Simulation summary

Compound	Symmetry	Method	Effective longitudinal optical phonon frequency [meV]
AgPSe3	C2/m, monoclinic	r2SCAN+rVV10 and r2SCAN	19
MgB2C2	Cmce, orthorhombic	r2SCAN	69
TiSnO4	Cm, monoclinic	r2SCAN	77
orthorhombic GeS2	Fdd2, orthorhombic	r2SCAN+rVV10 and r2SCAN	35